DFT results

With DFT-PBEsol, we obtain for zinc-blende BiIn a cell volume V (Z = 4) of 303.6 Å³.

Calculations on Sn₂In₂Au₅Ag₇ (No. 121) with PET-MAD-S 1.6 (machine-learned potential) yield a cell volume V (32 atoms) of 600.0 Å³.

With DFT-PBEsol, we obtain for Pd₆TaSc (No. 123) a cell volume V (Z = 1) of 120.9 Å³.

With PBE+D3(BJ), we obtain for WSSe (No. 187) a cell volume V of 223.1 Å³, a number of atoms in the cell of 12 and a volume per atom of 18.59 Å³.

Calculations on InCdRhIr (No. 216) with LDA+SOC yield a cell volume V (Z = 4) of 251.9 Å³.

With PW91, we obtain for dhcp Fe (remark: doubtful) a cell volume V (4 atoms) of 40.92 Å³.

Calculations on MnP-type CoAs with DFT-PBE yield a cell volume V of 107.8 Å³, a number of formula units Z of 4 and a volume per atom of 13.48 Å³.

With r²SCAN+rVV10, we obtain for ReO₃F (No. 36) a cell volume V of 283.8 Å³ and a number of formula units Z of 4.

With DFT-r2SCAN, we obtain for Cu₄Zr₃Ge₄ (No. 71) a cell volume V of 345.6 Å³ and a number of formula units Z of 2.

Calculations on Ga₂MgS₄ (No. 164) with HSE06+D3 yield a cell volume V of 140.0 Å³ and a number of atoms in the cell of 7.

With DFT-r2SCAN, we obtain for AlRh₄Mg₃ (No. 166) a cell volume V (hexagonal axes, Z = 3) of 342.2 Å³.

Calculations on Hg₆SeTe₅ (No. 164) with DFT-PBE yield a cell volume V of 336.1 Å³ and a number of atoms in the cell of 12.